With DFT-PBEsol, we obtain for Cd$_5$ZnSSe$_5$ in No. 156 a unit cell volume (12 atoms) of 317.9 Å³.